Simulation summary

Formula; Space group; Case; Method; Result
AlRhF6; R-3; -; r2SCAN meta-GGA; "Al-site Vzz -0.172 ×10²¹ V/m²; quadrupole asymmetry parameter for aluminum 0.00; magnitude of CQ(Al) 0.610 MHz; max. NQR freq. (Al) 0.183 MHz; Rh-site Vzz 0.035 ×10²¹ V/m²; quadrupole asymmetry parameter for rhodium 0.00"
CsCdInCl6; P312; -; r2SCAN+rVV10 shifted to the HSE06 gap; "direct optical absorption onset E_onset at 1 μm⁻¹ 5.40 eV; calculated absorption threshold measured from the band-gap energy 0.30 eV; direct optical absorption onset E_onset at 10 μm⁻¹ 5.78 eV; direct optical absorption coefficient α at λ = 589 nm 0.00 per μm; theoretical maximum power conversion efficiency of a 0.5 μm thick solar cell from direct absorption 0.0 %"
monoclinic lithium uranium sulfide (Li2US3); #12; -; r2SCAN meta-GGA; g(EF) 0.17 per eV per atom
orthorhombic SrO2 (strontium dioxide); #63; -2% uniaxial strain along [100]; r2SCAN meta-GGA; "lowest zone-center optical phonon frequency (negative if imaginary) 85.15 1/cm; relative permittivity εr (electronic contribution, averaged over directions) 2.672; static refractive index n(0) averaged over directions 1.635"